{"compound": "tetragonal In2CuZr", "space_group": "#123", "method": "r2SCAN", "interband ε2 (0.5 eV)": 20, "interband ε2 (0.75 eV)": 21, "interband ε2 (1 eV)": 21, "interband ε2 (1.25 eV)": 17, "interband ε2 (1.5 eV)": 14, "interband ε2 (2 eV)": 17}
{"compound": "orthorhombic Y2SrSe3", "space_group": "#71", "method": "r²SCAN+rVV10", "interband ε2 (3 eV)": 0.92, "interband ε2 (5 eV)": 6.8}
{"compound": "tetragonal InPt9Y2", "space_group": "#123", "method": "r2SCAN", "interband ε2 (0.5 eV)": 54, "interband ε2 (0.75 eV)": 45, "interband ε2 (1 eV)": 30, "interband ε2 (1.25 eV)": 23, "interband ε2 (1.5 eV)": 20, "interband ε2 (2 eV)": 30}
{"compound": "monoclinic Mo3Ho2Si4", "space_group": "#14", "method": "r2SCAN", "interband ε2 (0.5 eV)": 69, "interband ε2 (0.75 eV)": 36, "interband ε2 (1 eV)": 31, "interband ε2 (1.25 eV)": 28, "interband ε2 (1.5 eV)": 22, "interband ε2 (2 eV)": 19}
{"compound": "rhombohedral Al2Hf5C3", "space_group": "#166", "method": "r2SCAN", "interband ε2 (3 eV)": 14, "interband ε2 (5 eV)": 8.4}
{"compound": "YScCuAl", "space_group": "F-43m", "method": "r2SCAN", "interband ε2 (0.5 eV)": 75, "interband ε2 (0.75 eV)": 19, "interband ε2 (1 eV)": 13, "interband ε2 (1.25 eV)": 20, "interband ε2 (1.5 eV)": 20, "interband ε2 (2 eV)": 15}
{"compound": "orthorhombic Rh8HfSb2", "space_group": "#71", "method": "r2SCAN", "interband ε2 (3 eV)": 15, "interband ε2 (5 eV)": 8.8}
{"compound": "orthorhombic AlZn4Cu", "space_group": "#69", "method": "r2SCAN", "interband ε2 (3 eV)": 12, "interband ε2 (5 eV)": 3.7}
{"compound": "Ca4Ga2Si5", "space_group": "P2/m", "method": "r2SCAN", "interband ε2 (0.5 eV)": 40, "interband ε2 (0.75 eV)": 32, "interband ε2 (1 eV)": 28, "interband ε2 (1.25 eV)": 21, "interband ε2 (1.5 eV)": 15, "interband ε2 (2 eV)": 15}
{"compound": "tetragonal Mn2TbSi2", "space_group": "#139", "method": "r2SCAN", "interband ε2 (0.5 eV)": 42, "interband ε2 (0.75 eV)": 26, "interband ε2 (1 eV)": 26, "interband ε2 (1.25 eV)": 23, "interband ε2 (1.5 eV)": 22, "interband ε2 (2 eV)": 17}
{"compound": "monoclinic IrPtTe4", "space_group": "#10", "method": "r²SCAN+rVV10", "interband ε2 (3 eV)": 13, "interband ε2 (5 eV)": 7.8}
{"compound": "Mg4Pd2InAl", "space_group": "P-6m2", "method": "r2SCAN", "interband ε2 (3 eV)": 16, "interband ε2 (5 eV)": 3.8}
{"compound": "rhombohedral Al3Ni4Ge", "space_group": "#146", "method": "r2SCAN", "interband ε2 (3 eV)": 14, "interband ε2 (5 eV)": 11}
{"compound": "tetragonal Cr2TmSi2", "space_group": "#139", "method": "r2SCAN", "interband ε2 (3 eV)": 19, "interband ε2 (5 eV)": 7.3}
{"compound": "orthorhombic CuZr2Ge4", "space_group": "#63", "method": "r2SCAN", "interband ε2 (0.5 eV)": 38, "interband ε2 (0.75 eV)": 40, "interband ε2 (1 eV)": 40, "interband ε2 (1.25 eV)": 33, "interband ε2 (1.5 eV)": 30, "interband ε2 (2 eV)": 26}
{"compound": "tetragonal Al3Pd12Ti", "space_group": "#123", "method": "r2SCAN", "interband ε2 (3 eV)": 16, "interband ε2 (5 eV)": 5.4}
{"compound": "orthorhombic Ir2BaB2", "space_group": "#70", "method": "r2SCAN", "interband ε2 (0.5 eV)": 27, "interband ε2 (0.75 eV)": 19, "interband ε2 (1 eV)": 20, "interband ε2 (1.25 eV)": 17, "interband ε2 (1.5 eV)": 12, "interband ε2 (2 eV)": 11}
{"compound": "orthorhombic NiTaAs2", "space_group": "#62", "method": "r2SCAN", "interband ε2 (0.5 eV)": 44, "interband ε2 (0.75 eV)": 47, "interband ε2 (1 eV)": 38, "interband ε2 (1.25 eV)": 33, "interband ε2 (1.5 eV)": 26, "interband ε2 (2 eV)": 18}
{"compound": "tetragonal AgPt2Mg", "space_group": "#139", "method": "r2SCAN", "interband ε2 (3 eV)": 10, "interband ε2 (5 eV)": 5.4}
{"compound": "tetragonal RuHfSc4", "space_group": "#123", "method": "r2SCAN", "interband ε2 (0.5 eV)": 73, "interband ε2 (0.75 eV)": 52, "interband ε2 (1 eV)": 32, "interband ε2 (1.25 eV)": 32, "interband ε2 (1.5 eV)": 23, "interband ε2 (2 eV)": 13}
{"compound": "rhombohedral SnIrHf6", "space_group": "#148", "method": "r2SCAN", "interband ε2 (0.5 eV)": 79, "interband ε2 (0.75 eV)": 56, "interband ε2 (1 eV)": 37, "interband ε2 (1.25 eV)": 30, "interband ε2 (1.5 eV)": 28, "interband ε2 (2 eV)": 24}
{"compound": "tetragonal ZnAu4Ca5", "space_group": "#123", "method": "r2SCAN", "interband ε2 (0.5 eV)": 20, "interband ε2 (0.75 eV)": 8.9, "interband ε2 (1 eV)": 5.0, "interband ε2 (1.25 eV)": 3.9, "interband ε2 (1.5 eV)": 3.3, "interband ε2 (2 eV)": 3.1}
{"compound": "trigonal Sn2In2CaBa", "space_group": "#164", "method": "r2SCAN", "interband ε2 (0.5 eV)": 4.6, "interband ε2 (0.75 eV)": 7.3, "interband ε2 (1 eV)": 9.9, "interband ε2 (1.25 eV)": 15, "interband ε2 (1.5 eV)": 22, "interband ε2 (2 eV)": 14}
{"compound": "UIr2", "space_group": "Fd-3m", "method": "r2SCAN", "interband ε2 (3 eV)": 22, "interband ε2 (5 eV)": 11}